DFT results

r²SCAN+U gives AgNiFeF6 (P4_2/mmc, tetragonal) a total spin moment of 0.00 μB/formula unit.
r²SCAN+rVV10 gives RaPuBr6 (R-3, rhombohedral) a magnetic moment of 4.0 μB/formula unit.
r²SCAN+rVV10 predicts that HgZnO2 (I-4m2, tetragonal) has a net moment per formula unit of 0.00 μB.
r2SCAN predicts that double perovskite Sr2CoFeO6 (Fm-3m) has a magnetic moment of 7.0 μB per formula unit.
HSEsol gives A15 V3Ge (Pm-3n) a net magnetic moment of 1.1 μB per formula unit.
r²SCANh predicts that Cs2SiSb2 (Ibam, orthorhombic) has a net moment of 0.00 μB/formula unit.
r2SCAN predicts that Th4PdAg (I422, tetragonal) has a M_tot of 0.00 μB per formula unit.
r²SCAN+U+rVV10 predicts that Ni2CrCl6 (Pnnm) has a total spin moment per formula unit of 0.00 μB.
r2SCAN predicts that dicopper trioxide (Fdd2, orthorhombic) has a total magnetic moment per formula unit of 0.00 μB.
r2SCAN predicts that Na2MgSnSi4O12 (P2/c, monoclinic) has a total magnetic moment of 0.00 μB/formula unit.
r2SCAN predicts that MnPd3Ge2 (P-62m, hexagonal) has a net moment per formula unit of 0.00 μB.
PBEsol gives HfZr3SnB2N2 (P6_3mc, hexagonal) a magnetic moment of 0.00 μB per formula unit.